Simulation summary

Sc2B3C [Pmm2, No. 25] | DFT-r2SCAN | elastic constant (C11): 555 GPa | elastic constant (C12): 90.5 GPa | elastic constant (C13): 40.6 GPa | elastic constant (C22): 392 GPa | elastic constant (C23): 85.0 GPa | elastic constant (C33): 571 GPa
BeZn3Te4 [P3m1, No. 156] | DFT-PBEsol | lowest optical phonon at the zone centre (negative if imaginary): 35.37 cm⁻¹ | mean lattice thermal conductivity at 300 K: 14.94 W/(m K) | lattice thermal conductivity across the c axis at 300 K: 16.11 W/(m K) | lattice thermal conductivity along the c axis at 300 K: 12.60 W/(m K) | mean lattice thermal conductivity at 300 K with a single isotope of each element: 15.57 W/(m K)
Zr3Co2Pd [P4/mmm, No. 123] | DFT-r2SCAN | plasma frequency: 3.81 eV | rms Fermi velocity: 3.77 ×10⁵ m/s | resistivity times mean free path: 13.9 ×10⁻¹⁶ Ω m² | lowest plasma frequency: 2.45 eV | highest plasma frequency: 4.33 eV | resistivity times mean free path along best axis: 10.9 ×10⁻¹⁶ Ω m²
CuVSb2S6 [P1, No. 1] | DFT-HSE06 | computed least direct gap: 1.01 eV
FeP3O11 (10-1) [C2/c, No. 15], O termination above O | r²SCAN+U | moment within spheres of topmost atoms (Fe): 3.97 μB
(NH4)4P2O7 [C2/c] | r²SCAN+rVV10 | elastic constant (C44): 7.5 GPa | elastic constant (C55): 10.3 GPa | elastic constant (C66): 11.3 GPa | elastic constant (C15): -0.8 GPa | elastic constant (C25): -0.9 GPa | elastic constant (C35): 3.8 GPa
Ti4NbC3N2 [R-3m, No. 166], Cr atom occupying a Ti lattice site (site 1 of 2), 1 of 16 replaced | DFT-PBEsol | density of states within about 0.4 eV of the Fermi level: 0.319 states/eV per atom | spin polarisation near the Fermi level: -1.09 % | net spin moment of the cell: 1.407 μB | largest spin moment on one atom: 1.350 μB
RhIr5Ga6 [Cmmm] | DFT-r2SCAN | volume: 14 Å³/atom
LiO2 (lithium superoxide) [P21/c, No. 14] | DFT-r2SCAN | elastic constant (C11): 93.1 GPa | elastic constant (C12): 32.9 GPa | elastic constant (C13): 31.6 GPa | elastic constant (C22): 117 GPa | elastic constant (C23): 13.7 GPa | elastic constant (C33): 30.9 GPa
PtSnO4 [C2/m, No. 12] | r²SCAN+rVV10 | nearest neighbours (Pt–O): 2.02 Å | nearest neighbours (Sn–O): 2.10 Å
Ho5Ni2In4 [Pbam, No. 55] | DFT-r2SCAN | plasma frequency: 2.94 eV | rms Fermi velocity: 3.46 ×10⁵ m/s | resistivity times mean free path: 22.0 ×10⁻¹⁶ Ω m² | lowest plasma frequency: 1.73 eV | highest plasma frequency: 4.12 eV | resistivity times mean free path along best axis: 12.9 ×10⁻¹⁶ Ω m²
CaBi2TiO6 [R3, No. 146] | DFT-HSE06 | computed least direct gap: 4.16 eV | computed band gap with spin-orbit coupling: 3.50 eV | computed least direct gap with spin-orbit coupling: 3.54 eV
Zr6NiPb2 [P-62m, No. 189] | DFT-r2SCAN | states at the Fermi level per eV per atom of its element (Zr 4d): 1.03 | states at the Fermi level per eV per atom of its element (Ni 3d): 0.45 | states at the Fermi level per eV per atom of its element (Pb 6s): 0.008 | states at the Fermi level per eV per atom of its element (Pb 6p): 0.23
ScMgNi4 [F-43m, No. 216] | DFT-r2SCAN | electrons per atom (filled shells, Sc 3d): 2.1 | band centre from the Fermi level (filled shells, Sc 3d): -2.26 eV | electrons per atom (filled shells, Ni 3d): 8.9 | band centre from the Fermi level (filled shells, Ni 3d): -1.94 eV
C20H12N2O2 [P-1, No. 2] | r²SCAN+rVV10 | field gradient Vzz (O): -15.5 ×10²¹ V/m² | field gradient's asymmetry (O): 0.22 | quadrupole coupling size (O): 9.62 MHz | highest NQR line (O): 2.86 MHz | field gradient Vzz (N): -6.40 ×10²¹ V/m² | field gradient's asymmetry (N): 0.37
RbAsH2 [Pmmn] | DFT-r2SCAN | electron mass (along b): 0.27 m_e | electron mass (along a): 0.40 m_e | electron mass (along c): 0.48 m_e
LiCuGa2SeS3 [Cm, No. 8] | DFT-PBEsol | electron effective mass: 0.18 m_e
WFe5 [F-43m, No. 216] | DFT-r2SCAN | states at Fermi level with spin-orbit coupling: 0.97 per eV per atom | cohesive energy with spin-orbit coupling: 4.93 eV/atom
81.7HfO2-18.3Ta2O5 glass (mol%) | r²SCAN+rVV10 (remark: a learned potential made the glass) | harmonic heat capacity (100 K): 0.116 J/(g K) | harmonic heat capacity (150 K): 0.172 J/(g K) | harmonic heat capacity (200 K): 0.217 J/(g K) | harmonic heat capacity (250 K): 0.251 J/(g K) | harmonic heat capacity (300 K): 0.276 J/(g K) | harmonic heat capacity (400 K): 0.308 J/(g K)
Al [Pm-3n] | DFT-r2SCAN | absorption of a small sphere in water (400 to 700 nm): 2.1 μm²/μm³ | absorption of a small sphere in water (700 to 1350 nm): 0.51 μm²/μm³
Sc2S3 (scandium(III) sulfide) [Pnma, No. 62] | DFT-HSE06 | computed least direct gap: 2.63 eV | computed band gap with spin-orbit coupling: 2.35 eV [expt.: Sc2S3 (Fddd): band gap = 2.78 eV, band gap = 2.8 eV]
AgGa2 [P-3m1] | DFT-r2SCAN | absorption of a small sphere in water (400 to 700 nm): 5.6 μm²/μm³ | absorption of a small sphere in water (700 to 1350 nm): 2.4 μm²/μm³
RuPt4Zn [P4/mmm, No. 123] | DFT-PBEsol (remark: without LO-TO splitting) | highest zone-center phonon: 227 cm-1
EuLu2F8 [C2/m, No. 12] | DFT-r2SCAN | nearest neighbours (Lu–F): 2.20 Å | nearest neighbours (Eu–F): 2.55 Å
Cd3TeO6 [P21/c] | DFT-r2SCAN | magnetic moment: 0.0 μB/atom
LaRuGa [Pnma, No. 62] | DFT-r2SCAN | unscreened plasma energy of free electrons: 3.56 eV | least unscreened plasma energy over polarisations: 2.86 eV | lowest plasmon: 13.67 eV | plasmonic quality −ε1/ε2 at 633 nm: 0.15 | sunlight absorbed by an opaque piece: 38 % | daylight through a 10 nm film: 20 %
Er3Si5 contact on Si(001), with Se segregation | r²SCAN with HSE06 band edges (remark: this method failed its lab check; 4f levels left out) | electron barrier: 0.27 eV | hole barrier: 0.85 eV
MgCdZn2O4 [I-42m, No. 121] | strained cells' stresses (r²SCAN) | longitudinal modulus, as AMSET was given it: 178 GPa
TiV6W [Amm2, No. 38] | DFT-r2SCAN | mean Bader basin volume (Ti): 10.8 Å³ | mean Bader basin volume (V): 13.5 Å³ | mean Bader basin volume (W): 22.6 Å³
Imma SiB3(010) on Pbca ZnSb(010) | r²SCAN+rVV10 with HSE06 band edges | valence offset (film less substrate): -0.93 eV
SrMg14CoO16 [Pmmm, No. 47] | r²SCAN+U shifted to the HSE06 gap | onset of direct absorption at 1 per μm: 5.65 eV | computed onset above band gap: 1.19 eV | onset of direct absorption at 10 per μm: 5.72 eV | direct absorption at 589 nm: 0.00 per μm | efficiency of an ideal solar cell 0.5 μm thick by direct absorption: 0.0 %
Na2NbF6 [P42/mnm, No. 136] | DFT-r2SCAN | other spins edge below the valence band top: 5.35 eV | other spins edge above the conduction band bottom: 0.51 eV